CsRbCa2Sb2 (P4mm, #99)
functional: TASK
calculated band gap: 2.97 eV

C6Al2Cl10N2S4 (P-1, #2), +2% strain along the [001] axis, no transverse cell relaxation
functional: HSE06+D3
calculated band gap: 1.52 eV